DFT results

With DFT (r2SCAN), we obtain for Ir2Rh2Cu (Cm) (at 20 GPa) a longest Cu bond length in the first coordination shell of 2.632 angstrom and a volume change of -5.734 %.